Simulation summary

r²SCAN+rVV10 predicts that C2H3KN8O2 (P-1) has a heat of formation of -0.2 eV atom⁻¹. DFT (r2SCAN) predicts that Mn$_2$C (No. 58) has a heat of formation of -0.1 eV atom⁻¹. DFT (r2SCAN) gives LaZr$_4$Zn$_5$ (No. 123) a heat of formation of -0.3 eV atom⁻¹. r²SCAN+rVV10 predicts that Rb$_6$PbCl$_8$ (No. 148) has a heat of formation of -2.1 eV atom⁻¹.